Simulation summary

Crystal  Space group  Theory  Result  experiment
rhombohedral CsLa$_{2}$Te$_{3}$  R3m  BEEF-vdW  D$_{calc}$ 5.32 g/cm^3; electronic density of states at the Fermi level N(E$_{F}$) 0.48 per eV per atom  -
tetragonal AuF$_{4}$Tl  P4/m  r2SCAN  D$_{calc}$ 6.68 g/cm^3; decomposition energy (negative if stable) 85 meV per atom; cohesive energy 3.02 eV/atom  -
LiNO2  Imm2  r2SCAN+D4  D$_{calc}$ 2.21 g/cm^3; decomposition energy (negative if stable) 130 meV per atom  -
hexagonal InNaSe$_{2}$  P6$_{3}$/mmc  r2SCAN  D$_{calc}$ 5.01 g/cm^3; decomposition energy (negative if stable) 25 meV per atom; cohesive energy 3.12 eV/atom  -
tetragonal AsMo  I4$_{1}$md  r2SCAN+rVV10  D$_{calc}$ 8.83 g/cm^3; cohesive energy 4.79 eV/atom; electronic density of states at the Fermi level N(E$_{F}$) 0.656 per eV per atom  -
trigonal K$_{3}$Nb$_{2}$O$_{14}$V$_{3}$  P31m  r2SCAN  D$_{calc}$ 3.67 g/cm^3; cohesive energy 5.70 eV/atom  -
cubic CsLiSe  P2$_{1}$3  r2SCAN  D$_{calc}$ 3.99 g/cm^3; decomposition energy (negative if stable) 36 meV per atom; cohesive energy 2.94 eV/atom  -
monoclinic Cd$_{2}$LaO$_{6}$Sb  P2$_{1}$  r2SCAN  D$_{calc}$ 7.21 g/cm^3; decomposition energy (negative if stable) 18 meV per atom; cohesive energy 4.64 eV/atom  -
hexagonal AsB$_{4}$Nb$_{3}$  P-6m2  r2SCAN  D$_{calc}$ 7.40 g/cm^3; decomposition energy (negative if stable) 8 meV per atom; cohesive energy 6.63 eV/atom; electronic density of states at the Fermi level N(E$_{F}$) 0.29 per eV per atom  -
rhombohedral HfOS  R3m  PBE  D$_{calc}$ 7.79 g/cm^3; decomposition energy (negative if stable) 124 meV per atom; cohesive energy 6.59 eV/atom  -
tetragonal HgIn$_{2}$Se$_{4}$  P-42m  r2SCAN  D$_{calc}$ 6.02 g/cm^3; decomposition energy (negative if stable) -24 meV per atom; cohesive energy 2.79 eV/atom  HgIn2Se4 (defect chalcopyrite, I-4): density = 6.3 g/cm³
orthorhombic AlCoY  Cmcm  PBE  D$_{calc}$ 5.56 g/cm^3; decomposition energy (negative if stable) 69 meV per atom; cohesive energy 4.60 eV/atom; electronic density of states at the Fermi level N(E$_{F}$) 0.95 per eV per atom  -